First-principles data

## C₁₈H₄₆Cl₂N₂O₂Si₂ (P1̄, triclinic)
r2SCAN+rVV10 results
volume of the unit cell (72 atoms): 620.6 Å³

## CuAsTe₃ (Cmc2₁, orthorhombic)
MACE-MPA-0 (machine-learned potential) results
cell volume V: 577.6 Å³
number of formula units Z: 4

## LuSnO₂ (C2/m, monoclinic)
SevenNet-l3i5 (machine-learned potential) results
unit cell volume: 131.6 Å³
number of formula units Z: 2

## PbHg₄S₅ (I4/mmm, tetragonal)
GAM results
unit cell volume: 491.9 Å³
number of atoms in the cell: 20

## Al₃N₂P (P3m1, trigonal)
PET-OMat-S (machine-learned potential) results
conventional cell volume: 80.61 Å³
number of formula units Z: 1

## TaVS₄ (P2/m, monoclinic)
r2SCAN+rVV10 results
unit-cell volume (Z = 1): 117.4 Å³

## Mg₃GaN (Pm3̄m, cubic)
AM05 results
cell volume (5 atoms): 77.63 Å³
volume per atom: 15.53 Å³

## Y2AlTe2I5 (C2/m)
r2SCAN0 results
unit-cell volume: 1687 Å³
number of formula units Z: 4

## cubic sodium bismuthide
PBEsol results
volume of the conventional unit cell: 437.2 Å³
number of formula units Z: 4

## Ac₄SbSi₂O₈Cl (P2₁/m, monoclinic)
r2SCAN+rVV10 results
cell volume V (32 atoms): 566.7 Å³

## Ge11C (Cm)
GFN1-xTB (tight binding) results
volume of the unit cell (Z = 2): 534.1 Å³

## YHfGe₂N₅ (Cmcm, orthorhombic)
r²SCAN results
unit cell volume (36 atoms): 412.9 Å³

## FeNi₄In₅ (P4/mmm, tetragonal)
PBEsol results
cell volume (Z = 1): 150.3 Å³

## Mg₂ZnN₂ (I4/mmm, tetragonal)
r²SCAN results
volume of the conventional unit cell: 159.0 Å³
number of atoms in the cell: 10

## Ba₂HfPbO₆ (P4/mmm, tetragonal)
r²SCAN results
conventional cell volume (Z = 1): 151.2 Å³

## HgSO4 (Pmn21)
LDA results
cell volume V (Z = 2): 147.7 Å³
volume per atom: 12.31 Å³